PBE+U predicts that monoclinic CrCu$_{2}$Na$_{4}$O$_{6}$ (Cm, No. 8) has a volume of the conventional unit cell of 771.2 Å³ and a number of atoms in the cell of 52. r²SCAN gives hexagonal GeMnPd (P$\bar{6}$2m, No. 189) a unit cell volume (Z = 3) of 138.5 Å³. r²SCAN gives SrCaLa2Ag2S6 (Pm) a unit-cell volume of 293.9 Å³ and a number of formula units Z of 1. r²SCAN gives La2Pt (I4/mcm) a unit cell volume of 355.6 Å³ and a number of formula units Z of 4. revPBE gives Cs2BiPb3 (R-3m) a volume of the unit cell (hexagonal axes, Z = 3) of 760.5 Å³. PET-OMAD-S (machine-learned potential) gives hexagonal In$_{5}$Sr (P6/mmm, No. 191) a volume of the unit cell of 159.3 Å³ and a number of atoms in the cell of 6. r²SCAN predicts that orthorhombic InO$_{3}$V (Pmmn, No. 59) has a volume of the unit cell (Z = 4) of 359.8 Å³. GGA-PBEsol gives rhombohedral Cu$_{3}$NaS$_{2}$ (R$\bar{3}$m, No. 166) a cell volume V (hexagonal axes) of 290.4 Å³ and a number of formula units Z of 3. PET-OMat-S (machine-learned potential) gives orthorhombic Ag$_{3}$Ba$_{3}$Cd$_{2}$GaGe$_{6}$ (F222, No. 22) a unit cell volume (60 atoms) of 1458 Å³ and a volume per atom of 24.30 Å³. Stillinger-Weber (force field) predicts that tetragonal HgSTe$_{4}$Zn$_{4}$ (I$\bar{4}$, No. 82) has a unit cell volume of 549.2 Å³ and a number of formula units Z of 2. GGA-PBE predicts that MnSe (I-4m2) has a unit cell volume (4 atoms) of 97.86 Å³. r²SCAN+U gives hexagonal Co$_{3}$O$_{8}$Sn (P6$_{3}$mc, No. 186) a conventional cell volume of 251.8 Å³, a number of atoms in the cell of 24 and a volume per atom of 10.49 Å³.